DFT results

[r²SCAN] fluorite cerium dioxide: unit cell volume = 160.8 Å³, number of atoms in the cell = 12
[HSE] monoclinic barium bismuthate (No. 12): conventional cell volume = 328.7 Å³, number of formula units Z = 4